DFT results

1. Rh₂HfGa (#123): r2SCAN unit-cell volume 61.32 Å³, number of formula units Z 1
2. Ga₈SnSi₇O₂₈ (#1): r2SCAN cell volume 494.6 Å³, number of formula units Z 1
3. Rb2SnI6 (Fm-3m): r2SCAN+rVV10 unit cell volume 1524 Å³, number of atoms in the cell 36
4. WSeTe (#156): PBE+rVV10L cell volume 276.9 Å³, number of formula units Z 4
5. Ga₂Sn₂O₅ (#65): r2SCAN+rVV10 unit cell volume (18 atoms) 299.9 Å³
6. LuBiAl₂O₆ (#123): r2SCAN cell volume (Z = 1) 101.9 Å³
7. CoRuSi₄ (#123): LDA unit-cell volume 79.79 Å³, number of atoms in the cell 6, volume per atom 13.30 Å³
8. Hf₂TaSe₃Te₃ (#1): rVV10 cell volume (Z = 1) 249.4 Å³, volume per atom 27.71 Å³
9. K₂ZrTaN₆ (#139): r2SCAN unit cell volume (20 atoms) 300.9 Å³, volume per atom 15.04 Å³
10. Pb2Hg2SSe3 (Pm): PET-OMat-S (machine-learned potential) unit cell volume 241.9 Å³, number of formula units Z 1, volume per atom 30.24 Å³
11. CaHfO₃ (#105): r2SCAN unit cell volume (40 atoms) 514.0 Å³
12. MnAg₈ (#139): PBEsol cell volume V 296.0 Å³, number of formula units Z 2, volume per atom 16.45 Å³